Computed values

| Compound | Symmetry | Method | Remark | Ratio of bulk modulus to shear modulus | Longitudinal elastic wave velocity (vl) [km/s] | Shear wave velocity [km/s] | Mean sound velocity vm [km/s] | Debye temperature θD [K] | κph,min [W/m·K] |
|---|---|---|---|---|---|---|---|---|---|
| Sr2Mg2Al15 | No. 166 | r²SCAN | metallic, and in good metals electrons carry most of the heat | 2.06 | 6.16 | 3.35 | 3.73 | 414 | 0.99 |